First-principles data

Compound; Symmetry; Method; Result
Mg14MnVO16; P4/mmm; r2SCAN+U; "shear modulus 127 GPa; Young modulus 304 GPa; Poisson's ratio (μ) 0.20; density ρ 3.84 g/cm^3; bulk modulus (K) 167 GPa; universal anisotropy index A^U 0.09"
monoclinic Co3Ni8; C2/m; r2SCAN meta-GGA; "shear modulus 102 GPa; Young modulus 265 GPa; Poisson's ratio (μ) 0.30; density ρ 9.23 g/cm^3; bulk modulus (K) 221 GPa; universal anisotropy index A^U 1.8"
triclinic CoO6RhSr; P1; r2SCAN+U; "shear modulus 45.1 GPa; Young modulus 119 GPa; Poisson's ratio (μ) 0.32; density ρ 4.90 g/cm^3; bulk modulus (K) 103 GPa; universal anisotropy index A^U 0.99"
SrAu2S2; I41/amd; r2SCAN+rVV10; "shear modulus 15.0 GPa; Young modulus 40.6 GPa; Poisson's ratio (μ) 0.35; density ρ 7.64 g/cm^3; bulk modulus (K) 43.5 GPa; universal anisotropy index A^U 2.2"
tetragonal Au2InZr3; P4/mmm; r2SCAN meta-GGA; "shear modulus 39.6 GPa; Young modulus 107 GPa; Poisson's ratio (μ) 0.34; density ρ 10.6 g/cm^3; bulk modulus (K) 111 GPa"
monoclinic BaCo3O6; C2/m; r2SCAN+U; "shear modulus 56.4 GPa; Young modulus 146 GPa; Poisson's ratio (μ) 0.30; density ρ 5.35 g/cm^3; bulk modulus (K) 116 GPa; universal anisotropy index A^U 2.9"
tetragonal Ge2O16Sr6V3; I4/mmm; r2SCAN meta-GGA; "shear modulus 107 GPa; Young modulus 266 GPa"
tetragonal Al2MnW; P4mm; r2SCAN meta-GGA; "shear modulus 131 GPa; Young modulus 321 GPa; Poisson's ratio (μ) 0.22; density ρ 8.94 g/cm^3; bulk modulus (K) 193 GPa; universal anisotropy index A^U 0.92"
tetragonal CoGa4Ni3; I4/mmm; r2SCAN meta-GGA; "shear modulus 65.0 GPa; Young modulus 173 GPa; Poisson's ratio (μ) 0.33; density ρ 8.93 g/cm^3; bulk modulus (K) 172 GPa; universal anisotropy index A^U 1.7"
orthorhombic GaOTi3; Cmcm; r2SCAN meta-GGA; "shear modulus 81 GPa; Young modulus 209 GPa"
tetragonal AlPt5Ti; P4/mmm; r2SCAN meta-GGA; "shear modulus 102 GPa; Young modulus 265 GPa; Poisson's ratio (μ) 0.30; density ρ 16 g/cm^3; bulk modulus (K) 216 GPa; universal anisotropy index A^U 0.31"
Y3Pt3Al8; C2/m; r2SCAN meta-GGA; "shear modulus 58.0 GPa; Young modulus 149 GPa; Poisson's ratio (μ) 0.28; density ρ 6.95 g/cm^3; bulk modulus (K) 114 GPa; universal anisotropy index A^U 0.71"
BaZnOSe; Cmcm; r2SCAN meta-GGA; "shear modulus 35.3 GPa; Young modulus 88.2 GPa; Poisson's ratio (μ) 0.25; density ρ 5.91 g/cm^3; bulk modulus (K) 58.3 GPa; universal anisotropy index A^U 0.66"
Ca3LaAu4; Im-3m; r2SCAN meta-GGA; "shear modulus 22.9 GPa; Young modulus 61.2 GPa; Poisson's ratio (μ) 0.33; density ρ 8.94 g/cm^3; bulk modulus (K) 61.6 GPa; universal anisotropy index A^U 0.00"
ScNb2N2; R-3m; r2SCAN+D4; "shear modulus 109 GPa; Young modulus 286 GPa"
monoclinic MgMo3O6; Cm; r2SCAN meta-GGA; "shear modulus 54 GPa; Young modulus 139 GPa"
tetragonal As4Ni4Ti3; I-42m; r2SCAN meta-GGA; "shear modulus 74.1 GPa; Young modulus 190 GPa; Poisson's ratio (μ) 0.28; density ρ 6.56 g/cm^3; bulk modulus (K) 144 GPa; universal anisotropy index A^U 0.12"
monoclinic SnTi4; P2_1/m; r2SCAN meta-GGA; "shear modulus 57 GPa; Young modulus 146 GPa"
Bi2Zr2O7; Fd-3m; r2SCAN meta-GGA; "shear modulus 77 GPa; Young modulus 199 GPa"
monoclinic AgMnO7P2; P2_1/c; r2SCAN+U; "shear modulus 34.6 GPa; Young modulus 90.4 GPa; Poisson's ratio (μ) 0.31; density ρ 4.26 g/cm^3; bulk modulus (K) 75.9 GPa; universal anisotropy index A^U 1.1"
triclinic B4K2O7; P-1; r2SCAN meta-GGA; "shear modulus 24.8 GPa; Young modulus 63.3 GPa; Poisson's ratio (μ) 0.28; density ρ 2.50 g/cm^3; bulk modulus (K) 46.2 GPa; universal anisotropy index A^U 1.5"
orthorhombic As4Cs2SnZn3; C222; r2SCAN+rVV10; "shear modulus 19.3 GPa; Young modulus 48.7 GPa; Poisson's ratio (μ) 0.26; density ρ 5.49 g/cm^3; bulk modulus (K) 32.2 GPa; universal anisotropy index A^U 0.65"
YSc5Al3; P63/mcm; r2SCAN meta-GGA; "shear modulus 49.3 GPa; Young modulus 119 GPa; Poisson's ratio (μ) 0.21; density ρ 3.28 g/cm^3; bulk modulus (K) 68.4 GPa; universal anisotropy index A^U 0.09"
tetragonal Ga2MgZr; P4/mmm; r2SCAN meta-GGA; "shear modulus 66 GPa; Young modulus 160 GPa"